First-principles data

| Compound | Space group | System | Theory | Remark | Result | experimental value |
|---|---|---|---|---|---|---|
| C8H4F6N4Zn | No. 172 | - | r²SCAN+rVV10 | - | 11 component of the elastic stiffness tensor in Voigt notation 18.1 GPa; 12 component of the elastic stiffness tensor in Voigt notation 13.5 GPa; 13 component of the elastic stiffness tensor in Voigt notation 25.8 GPa; 33 component of the elastic stiffness tensor in Voigt notation 66.8 GPa; 44 component of the elastic stiffness tensor in Voigt notation 6.2 GPa | - |
| Sr(BF4)2 | No. 164 | - | r²SCAN+rVV10 | - | convex hull distance ΔE_hull 42 meV per atom; E_coh 5.43 eV per atom; D_calc 3.17 g/cm³ | - |
| RhAs2 | No. 14 | holes in the valence band | HSE06 + SOC | - | thermopower at 900 K for a doping level of 1e+18 cm⁻³ 204 uV/K; thermopower at 900 K for a doping level of 1e+19 cm⁻³ 418 uV/K; thermopower at 900 K for a doping level of 1e+20 cm⁻³ 299 uV/K; thermopower at 900 K for a doping level of 1e+21 cm⁻³ 118 uV/K | - |
| Zn3P2 (001) [P42/nmc] on an InP (100) [F-43m] substrate | - | - | r²SCAN+rVV10 with HSE06 band edges | - | valence band offset ΔE_v (positive if lower in InP) 0.469 eV; conduction band offset ΔE_c (positive if lower in InP) 0.258 eV | - |
| PdHf15O32 (010) | No. 5 | - | r2SCAN | may be polar | surface energy σ 1.61 J/m² | - |
| ScMg3 | No. 217 | - | r2SCAN | - | ΔH_f 0.01 eV per atom | - |
| Pm-3m ScPd3(110) on I4/mmm Bi2O2Se(103) | - | - | r²SCAN+rVV10 | this method failed a lab check: work of separation | work of separation per unit area 2.00 J/m² | - |
| FrLiHgS2 | I-4m2 | - | PBEsol | - | bulk modulus B_0 29 GPa | - |
| amorphous HfSiO4 covered by Co3Zr | - | - | r²SCAN with HSE06 band edges | a learned potential made the glass; doubtful | Schottky barrier to the valence band 4.711 eV | - |
| SnSi5 | No. 156 | - | B3PW91 | - | calculated minimum direct band gap 1.511 eV | - |
| baddeleyite (ZrO2) | - | point defect Pd_i | r2SCAN | - | E_b of one added Pd atom -3.82 eV; volume occupied by a single inserted Pd atom 9.4 Å³; Δμ_tot of the cell upon incorporation of a single Pd atom 0.00 μ_B | - |
| SrCaB5O9Cl·H2O | No. 1 | electrons as charge carriers | r²SCAN + SOC | - | thermopower at 300 K for a doping level of 1e+18 cm⁻³ -416 uV/K; thermopower at 300 K for a doping level of 1e+19 cm⁻³ -225 uV/K; thermopower at 300 K for a doping level of 1e+20 cm⁻³ -75 uV/K | - |
| Ta2NbN3 | No. 46 | - | PET-OMat-S (machine-learned potential) | - | ΔH_f -1.15 eV per atom | - |
| NiTa2O6 | No. 150 | evaluated at temperature T = 300 K | r²SCAN+U | - | lattice thermal conductivity along the a axis 6.6 W m-1 K-1; lattice contribution to the b-axis thermal conductivity 6.6 W m-1 K-1; lattice part of the thermal conductivity along c 9.6 W m-1 K-1 | - |
| Sr2PuCl8 | No. 12 | - | r²SCAN+U | - | saturation magnetization 0.14 T | - |
| La2(SeO3)3 | No. 62 | - | r2SCAN | - | r²SCAN bandgap excluding SOC 4.05 eV | - |
| TaRu5Si4 | No. 123 | -0.75% isotropic strain within the (110) plane | PBEsol | - | lowest zone-centre optic mode frequency (negative when imaginary) 40.52 cm⁻¹ | - |
| Na4CdGe2Se6 | No. 5 | - | r2SCAN | - | electron effective mass 0.78 m_0 | - |
| RuCu3Al3 | No. 160 | - | r2SCAN | - | cell parameter a 2.761 Å; c-axis lattice parameter 42.51 Å; D_calc 6.614 g/cm³; mean nearest-neighbor separation 2.562 Å; shortest Ru–X distance (X in the first shell) 2.565 Å; longest Ru–neighbour distance in the first coordination sphere 2.761 Å | - |
| NaCuAl2O4 | No. 166 | superlattice, 2/2 stacking | r2SCAN | - | calculated E_g 1.28 eV | - |
| SrIrGa | No. 129 | - | r2SCAN | - | average volume per atom 23.8 Å^3/atom | - |
| Nb2AlC | No. 166 | +3% isotropic strain within the (0001) plane | r2SCAN | - | cell parameter a 3.209 Å; c-axis lattice parameter 20.66 Å; D_calc 6.078 g/cm³; mean nearest-neighbor separation 2.379 Å; shortest Nb–X distance (X in the first shell) 2.198 Å; longest Nb–neighbour distance in the first coordination sphere 2.198 Å | unstrained Nb2AlC (P63/mmc): density 6.44 g/cm³ (ceramic) |
| Ca4Se3Cl2 | C2/m | - | r²SCAN + SOC | - | r2SCAN-calculated gap including spin-orbit effects 3.01 eV | - |
| HfTeO5 | No. 15 | - | r2SCAN | - | 46 component of the elastic stiffness tensor in Voigt notation -19.9 GPa | - |